tetragonal Bi5InSr2 (#139) by r2SCAN → cell volume V 509.7 Å³, number of formula units Z 2
Zr3Hf (Pm-3m) by r2SCAN → cell volume V 92.25 Å³, number of formula units Z 1, volume per atom 23.06 Å³
cubic F4Li2Zn (#227) by PBEsol → cell volume V 571.2 Å³, number of atoms in the cell 56
monoclinic MnMoO6Sr2 (#14) by r2SCAN → cell volume V 253.8 Å³, number of formula units Z 2
Li3VO4 (Pmn21) by PBEsol → cell volume V (16 atoms) 168.0 Å³
Ti8Mo4CN3 (P-3m1) by MACE-MPA-0 (machine-learned potential) → cell volume V (Z = 1) 211.1 Å³, volume per atom 13.20 Å³
K4ZnP2 (R-3m) by PBE → cell volume V (hexagonal axes) 733.5 Å³, number of formula units Z 3
monoclinic Ba2Hf2O8Zr (#12) by OFR2 → cell volume V (26 atoms) 419.1 Å³, volume per atom 16.12 Å³